crystal; space group; system; theory; remark; result
Sc9Al3N2; P-3m1; -; r2SCAN, for the best-conducting or the mean polarisation; above a zero of ε1 at 0.82 eV that is too damped to count; ħω_p of the lowest plasmon (most conductive polarisation or polarisation average) 13.64 eV
OsZrSi; Pnma, No. 62; conduction electrons; HSE06 with spin–orbit coupling; -; "900 K Seebeck coefficient when doped to 1e+18 carriers per cubic centimeter -17 uV/K; 900 K Seebeck coefficient when doped to 1e+19 carriers per cubic centimeter -22 uV/K; 900 K Seebeck coefficient when doped to 1e+20 carriers per cubic centimeter -77 uV/K; 900 K Seebeck coefficient when doped to 1e+21 carriers per cubic centimeter -169 uV/K"
Hg2SrCs3F9; P-3m1, No. 164; -; r2SCAN; -; "principal EFG component V_zz at the Sr site -0.67 ×10²¹ V/m²; Sr quadrupolar asymmetry parameter η_Q 0.00; Sr quadrupolar coupling constant C_Q (absolute value) 4.93 MHz; highest nuclear quadrupole resonance frequency of strontium 0.821 MHz"
RuNaF5; C2/c, No. 15; -; r2SCAN; -; effective mass of electrons along the crystallographic c axis 13 mₑ
La6MnZnN2; I4/mmm; +1.2% biaxial strain in the (110) plane; vdW-DF2; -; magnetic moment per atom 0.34 μB per atom
TaFeAs; P-62m; -; MS1; doubtful: it relaxed to a cell whose proportions differ from the given one's by over 8%; mean atomic volume 14.1 Å^3/atom
NiMg7O8; P4/nmm, No. 129; -; r2SCAN+U; -; bulk modulus 171 GPa
D022 Pd3V; I4/mmm, No. 139; -; LDA (VWN); -; "D(E) averaged from about 0.2 eV below to about 0.2 eV above E_F 0.896 states/eV per atom; mean carrier speed at the Fermi energy 2.754 10⁵ m/s; max. atomic spin moment m_s 0.000 Bohr magnetons"
Pt4NbHf; C2/m, No. 12; -; r2SCAN; -; "total DOS at the Fermi energy calculated with SOC 0.31 per eV per atom; atomization energy per atom with SOC 6.41 eV atom⁻¹"
Sr4Ti3O10; I4/mmm; -1.6% biaxial strain in the (110) plane; r2SCAN; -; ε_⊥ (normal to the (110) plane) 1.007 %
Ca7Mg6Si14; P6/mmm; -; r2SCAN; -; "Drude plasma energy ħΩ_p 2.52 eV; √⟨v_F²⟩ 6.18 ×10⁵ m/s; product of resistivity and mean free path 48.9 ×10⁻¹⁶ Ω m²; min. plasma freq. 1.23 eV; ω_p,max 3.99 eV; ρλ product along the best axis 20.0 ×10⁻¹⁶ Ω m²"
chalcopyrite CuBS2; -; conduction electrons; PBEsol on HSE06 bands with spin–orbit coupling; -; "transport effective mass along the a axis at 300 K 0.36 mₑ; c-axis conductivity mass at 300 K 0.64 mₑ"
Pd6NbSb; P4/mmm, No. 123; -; r2SCAN; -; "ε_2^inter(3 eV) 20; ε_2^inter(5 eV) 7.3"
Al10Ru2Pr; Cmcm, No. 63; -; r2SCAN; -; interband ε_2 averaged over 800–2500 nm 32
W2Li2O7; P-1, No. 2; point defect S_O, site 2i at 0.08 0.71 0.87, in the growth that favours it most; r2SCAN with HSE06 band edges; further charges may be stable; energy of defect formation with the Fermi level at the gap centre 1.08 eV
melt-quenched amorphous 87SiO2-13ZrO2 (mol%); -; -; r2SCAN+rVV10; a learned potential made the glass; "gravimetric density 2.524 g/cm³; Young's modulus (Y) 59.307 GPa; average cation coordination 4.105; average nearest-neighbor bond length 1.678 Å; formation energy per atom -3.037 eV atom⁻¹"